Crystal & Space group & Method & Result & measured \\
\hline
XeF4 & P21/c & r2SCAN+rVV10 & phonon cutoff frequency 618 cm⁻¹; highest zone-centre LO frequency 618 cm⁻¹; first moment of the normalized phonon density of states 243 cm⁻¹; Debye temperature from the first moment of the phonon density of states 466 K; max. phononic bandgap width 176 cm⁻¹; ZPE 45.2 meV per atom & Debye temperature 122 K (solid, stated as somewhat uncertain) \\
SrPdSn3 & I4mm, tetragonal & r2SCAN meta-GGA & phonon cutoff frequency 192 cm⁻¹; first moment of the normalized phonon density of states 105 cm⁻¹; Debye temperature from the first moment of the phonon density of states 201 K; max. phononic bandgap width 9 cm⁻¹; ZPE 19.4 meV per atom; specific heat capacity at constant volume cV (T = 298 K) 0.221 kJ/(kg K) & - \\
AgIn4AlSe8 & P-42m, tetragonal & r2SCAN+rVV10 & phonon cutoff frequency 371 cm⁻¹; highest zone-centre LO frequency 370 cm⁻¹; first moment of the normalized phonon density of states 144 cm⁻¹; Debye temperature from the first moment of the phonon density of states 277 K; max. phononic bandgap width 64 cm⁻¹; ZPE 26.9 meV per atom & - \\
Nd2S3 & Pnma & r2SCAN meta-GGA & phonon cutoff frequency 328 cm⁻¹; first moment of the normalized phonon density of states 180 cm⁻¹; Debye temperature from the first moment of the phonon density of states 345 K; max. phononic bandgap width 0 cm⁻¹; ZPE 33.4 meV per atom; specific heat capacity at constant volume cV (T = 298 K) 0.302 kJ/(kg K) & Debye temperature 387 K (α, calorimetric, Debye fit to data above 150 K) \\